r2SCAN+U run on RhV2O5 (P1, #1) finished: unit cell volume = 166.7 Å³, number of atoms in the cell = 16
DFT-LDA run on T2-MgAl2C2 finished: unit-cell volume = 55.54 Å³, number of formula units Z = 1, volume per atom = 11.11 Å³
r2SCAN+rVV10 run on LaPd2GeSb (P4/nmm, #129) finished: volume of the unit cell (Z = 2) = 209.9 Å³
rev-vdW-DF2 run on YInSe3 (Cmc21, #36) finished: unit cell volume = 586.8 Å³, number of formula units Z = 4, volume per atom = 29.34 Å³
DFT (PBEsol) run on PdO2 (I41/amd, #141) finished: unit cell volume = 149.3 Å³, number of formula units Z = 4
DFT (PBEsol) run on Pb2ZrTiO6 (P4mm) finished: conventional cell volume = 135.4 Å³, number of atoms in the cell = 10
r2SCAN+U run on Hf3V4O16 (P-1, #2) finished: cell volume (23 atoms) = 331.9 Å³
hybrid DFT (HSE06) run on Bi12HfO20 (I23, #197) finished: unit-cell volume (Z = 2) = 1085 Å³
r2SCAN+D4 run on rutile OsO2 finished: unit cell volume = 63.42 Å³, number of atoms in the cell = 6, volume per atom = 10.57 Å³
HISS+SOC run on hexagonal NbSi2 finished: volume of the conventional unit cell (Z = 3) = 128.4 Å³
PET-MAD-S 1.6+D3(BJ) (machine-learned potential) run on ZrTiF4 (Pm, #6) finished: conventional cell volume = 76.94 Å³, number of formula units Z = 1
r2SCAN+rVV10 run on NaB3O5 (P21, #4) finished: conventional cell volume (Z = 2) = 169.9 Å³, volume per atom = 9.440 Å³
DFT (r2SCAN) run on Ga3BP4 (P-4m2, #115) finished: unit cell volume (Z = 1) = 143.4 Å³, volume per atom = 17.93 Å³
r2SCAN0 run on kesterite-type Cu2ZnGeSe4 finished: volume of the unit cell (16 atoms) = 347.4 Å³
DFT (r2SCAN) run on GaAl4Sb3As2 (R3m) finished: unit cell volume (hexagonal axes) = 803.4 Å³, number of formula units Z = 3, volume per atom = 26.78 Å³
r2SCAN+D3(BJ)-ATM run on Sc2In2Y3N7 (R3m, #160) finished: unit-cell volume (hexagonal axes, 42 atoms) = 546.6 Å³
DFT (PBEsol) run on Ga3C (R-3m) finished: unit cell volume (hexagonal axes) = 169.5 Å³, number of atoms in the cell = 12
DFT (r2SCAN) run on SrAu3In3 (Pmmn, #59) finished: cell volume (Z = 2) = 328.3 Å³
hybrid DFT (HSE06) run on Ta3CuZn2 (P4/mmm, #123) finished: unit-cell volume (Z = 1) = 93.78 Å³, volume per atom = 15.63 Å³
DFT (r2SCAN) run on Ba2Mn5N5 (I4/m, #87) finished: unit cell volume (48 atoms) = 726.7 Å³
DFT (r2SCAN) run on CaLaO2 (Fd-3m) finished: cell volume V = 988.8 Å³, number of atoms in the cell = 64
DFT (r2SCAN) run on Ti24CrAl7 (P-6m2) finished: unit cell volume = 530.9 Å³, number of atoms in the cell = 32
DFT (PBEsol) run on Co2RuSi (Fm-3m, #225) finished: unit cell volume = 185.2 Å³, number of formula units Z = 4, volume per atom = 11.57 Å³
DFT (r2SCAN) run on cubic RbCdCl3 (Pm-3m, #221) finished: volume of the unit cell (Z = 1) = 142.2 Å³
DFT (r2SCAN) run on Mg8Ni7RuRh8In8 (I-4m2, #119) finished: volume of the unit cell = 963.2 Å³, number of formula units Z = 2
DFT (r2SCAN) run on Na3Co4O8 (R-3m, #166) finished: conventional cell volume (hexagonal axes) = 441.0 Å³, number of atoms in the cell = 45
DFT (r2SCAN) run on BaIrSi (P4/nmm, #129) finished: conventional cell volume = 169.6 Å³, number of formula units Z = 2
SevenNet-0 (machine-learned potential) run on Co3Al2Si (P4/mmm, #123) finished: unit-cell volume = 67.59 Å³, number of atoms in the cell = 6
hybrid DFT (HSE06) run on NbVRe2 (Fm-3m, #225) finished: volume of the unit cell (Z = 4) = 238.0 Å³, volume per atom = 14.88 Å³
DFT (r2SCAN) run on NiAs-type AlP (P63/mmc) finished: cell volume (Z = 2) = 63.95 Å³
MACE-MPA-0+D3(BJ) (machine-learned potential) run on WSTe (R3m, #160) finished: volume of the unit cell (hexagonal axes, Z = 3) = 191.1 Å³, volume per atom = 21.23 Å³
DFT (PBEsol) run on Zn6Te5Se (Cm, #8) finished: unit cell volume (24 atoms) = 646.7 Å³